YB4 in P4/mbm
functional: DFT (r2SCAN)
conventional cell volume: 202.6 Å³
number of formula units Z: 4
volume per atom: 10.13 Å³

HfZr2TiTe8 in P2/m
functional: optB88-vdW
cell volume: 359.7 Å³
number of formula units Z: 1

ZrNb2 intermetallic in I4/mmm, No. 139
functional: DFT (r2SCAN)
unit cell volume: 118.4 Å³
number of atoms in the cell: 6
volume per atom: 19.73 Å³

NaSn2VCl8 in P2/m
functional: r2SCAN+U+rVV10
volume of the unit cell: 314.3 Å³
number of atoms in the cell: 12

manganese titanium oxide (MnTiO4) in Cmmm, No. 65
functional: DFT (r2SCAN)
volume of the unit cell (Z = 2): 117.7 Å³

BaMgCoGa2 intermetallic in P4/mmm, No. 123
functional: MACE-MPA-0 (machine-learned potential)
cell volume (Z = 1): 112.5 Å³

La2YLuPSbBi2 in Pm, No. 6
functional: r2SCAN+SOC
unit cell volume: 247.7 Å³
number of formula units Z: 1

La2Rh2Ga intermetallic in Cmce, No. 64
functional: DFT (r2SCAN)
unit-cell volume: 441.2 Å³
number of formula units Z: 4